Computed values

* FePt(001) [P4/mmm]/Ni3Sn4(001) [C2/m] interface: r²SCAN+rVV10 work of separation 3.73 J/m², shortest distance across 2.53 Å, contact potential -0.15 eV
* TiAlN2(001) [P4/mmm] [rock salt (100)]/Ti2AlN(0001) [P63/mmc] interface: r²SCAN+rVV10 work of separation 3.04 J/m², shortest distance across 2.46 Å, contact potential -3.17 eV
* strontium nickel germanide SrNi3Ge2 (P63/mmc, hexagonal), (0001) slab, top layer Ge, then Ni: r2SCAN work function 4.94 eV
* InP(110) covered by NiGe: r²SCAN with HSE06 band edges (remark: this method failed a lab check: a barrier's change between two contacts on one III–V crystal; this method failed a lab check: a barrier's change between two nitrides or other such compounds on Si or Ge) electron barrier 0.25 eV, hole barrier 1.08 eV
* CaNiCu2 intermetallic (R3m, rhombohedral): r2SCAN resistivity times mean free path, ρλ (in the basal plane) 9.858 10⁻¹⁶ Ω m², resistivity times mean free path, ρλ (along c) 23.10 10⁻¹⁶ Ω m²
* magnesium tin oxide MgSnO (Pmmm, orthorhombic): r²SCAN+rVV10 density 5.75 g/cm³, energy above competing phases 59 meV/atom, cohesive energy 4.67 eV/atom, states at Fermi level 0.17 per eV per atom
* Co5RhGa6 (Cmmm): r2SCAN magnetisation 0.019 T, spin polarisation at Fermi level -2 %
* europium neptunium phosphide EuNpP2 (R-3m, rhombohedral): r2SCAN site moments (Eu) 6.58 μB, site moments (Np) 3.31 μB, site moments (P) -0.18 μB
* sodium hydrogen selenide (P4/nmm, tetragonal): HSE06+D3 (remark: doubtful: two programs disagree under rev-vdW-DF2) calculated smallest direct gap 3.539 eV
* Ni10ZnP3 (P-3m1): r2SCAN unscreened plasma energy of free electrons 1.53 eV, lowest plasmon 20.09 eV, plasmonic quality −ε1/ε2 at 633 nm 0.21, sunlight absorbed by an opaque piece 41 %, daylight through a 10 nm film 28 %, width of hyperbolic range 0.00 eV
* 3R-silver gallium oxide: r2SCAN Frohlich coupling (hole) 1.5, Frohlich coupling (electron) 0.75
* CdZnS2 (P-4m2), Al on Zn's site, in the growth that favours it most: r²SCAN with HSE06 band edges (remark: further charges may be stable) formation energy with Fermi level in mid gap -0.55 eV
* Ru2GaAl (P4/mmm): r2SCAN volume 13.4 Å³ per atom
* Hf5Si3(10-10) [P63/mcm]/HfSiO4(101) [I41/amd] interface: r²SCAN+rVV10 shortest distance across 2.25 Å, interface dipole 1.75 eV
* strontium zirconium lead oxide Sr2ZrPbO6 (C2/m, monoclinic): HSE06 calculated band gap 3.79 eV
* BaPtSnSi2 (I4mm), 119Sn Mössbauer spectrum: r2SCAN isomer shift against CaSnO3 or SnO2 (Sn) 2.02 mm/s, quadrupole splitting (Sn) 0.54 mm/s, field gradient Vzz (Sn) -6.54 ×10²¹ V/m², field gradient's asymmetry (Sn) 0.00